Calculated properties

Calculations on Sc4TiZn5 [P4/mmm, no. 123] with r²SCAN yield a mean spins with what they induce (Ti) of 1.25 μB.

With r²SCAN, we obtain for Ca3Ni2O6 [I4/mmm, no. 139] a mean spins with what they induce (Ni) of 0.95 μB.